Simulation summary

r2SCAN gives Ag5Ca6Si (Cmmm, orthorhombic) a width of the energy range where the principal components of Re ε differ in sign of 0.00 eV and a mean interband ε″ (800–2500 nm) of 36.
r2SCAN predicts that CaLaN4 (C2) has a width of the energy range where the principal components of Re ε differ in sign of 1.26 eV and a mean interband ε″ (800–2500 nm) of 11.
r2SCAN gives Hf2PTe (P63/mmc) a width of the energy range where the principal components of Re ε differ in sign of 0.00 eV and a mean interband ε″ (800–2500 nm) of 25.
r2SCAN predicts that SnCa2Ge2 (P4/mbm, tetragonal) has a width of the energy range where the principal components of Re ε differ in sign of 0.00 eV and a mean interband ε″ (800–2500 nm) of 27.